DFT-PBEsol run on hexagonal Pd2Ge [P-62m] finished: cell volume (9 atoms) = 132.5 Å³
DFT-HSE06 run on As2 Ir2 Zr1 [I4/mmm] finished: conventional cell volume (Z = 2) = 170.1 Å³, volume per atom = 17.01 Å³
DFT-HSE06 run on Al3 In2 N1 P4 [R3m] finished: unit-cell volume (hexagonal axes) = 607.4 Å³, number of atoms in the cell = 30
DFT-r2SCAN run on BeZnTeSe [Pmc21] finished: unit cell volume (Z = 2) = 180.0 Å³, volume per atom = 22.50 Å³
DFT-r2SCAN run on PtCuSi2 [P21/m] finished: cell volume V = 114.2 Å³, number of formula units Z = 2
DFT-r2SCAN run on Fe1 Ga1 Mg1 [Pnma] finished: cell volume V = 370.3 Å³, number of atoms in the cell = 24
DFT-HSE06 run on Fe3 Ni1 Pt2 [C2/m] finished: volume of the conventional unit cell (Z = 2) = 163.9 Å³
PBEsol+D3(BJ) run on Be1 Cd2 S4 Zn1 [P-42m] finished: unit cell volume = 158.3 Å³, number of atoms in the cell = 8
DFT-r2SCAN run on As1 Ba2 Rb2 Sb1 [P4mm] finished: volume of the conventional unit cell = 286.2 Å³, number of formula units Z = 1
r²SCAN+U run on Cs31 O31 Ti8 [P1] finished: conventional cell volume = 1810 Å³, number of atoms in the cell = 70
r²SCAN+U run on Ba1 Fe2 O6 Ti1 [P3m1] finished: unit cell volume = 952.8 Å³, number of formula units Z = 8
rVV10 run on C10H8N2S2 [P2_1/c] finished: unit cell volume (44 atoms) = 462.8 Å³